Computed values

Fr2NpO3 (space group Cmc21) by r2SCAN+U -> field gradient Vzz (Fr) 10.5 ×10²¹ V/m², field gradient's asymmetry (Fr) 0.58
YIr2Ge2 (space group P4/nmm), 193Ir Mössbauer spectrum by r2SCAN -> mean isomer shift against Ir metal 0.16 mm/s